PET-MAD-S 1.6 (machine-learned potential) gives tetragonal NbYO4 (I41/a) a unit cell volume of 297.8 Å³ and a number of formula units Z of 4.
vdW-DF2 predicts that tetragonal Ag2ZnSc (P4mm) has a cell volume of 78.86 Å³, a number of formula units Z of 1 and a volume per atom of 19.71 Å³.
r²SCAN+rVV10 predicts that monoclinic BiSrO2Cl (P21/m) has a conventional cell volume (10 atoms) of 214.5 Å³.
HSE06 gives Sr2LaTaO6 (C2/m) a volume of the unit cell (Z = 2) of 302.8 Å³.
PBEsol predicts that CdHgSeTe (R3m) has a unit cell volume (hexagonal axes, 12 atoms) of 378.2 Å³ and a volume per atom of 31.52 Å³.
r²SCAN+rVV10+SOC predicts that SrPb4Se4S (Immm) has a unit cell volume (20 atoms) of 571.9 Å³ and a volume per atom of 28.59 Å³.
PET-OMat-S (machine-learned potential) predicts that hexagonal Cd2AsCl (P-6m2) has a unit cell volume (Z = 1) of 100.4 Å³.
SevenNet-l3i5 (machine-learned potential) predicts that tetragonal NbYO2S2 (P-4m2) has a volume of the conventional unit cell of 100.2 Å³ and a number of formula units Z of 1.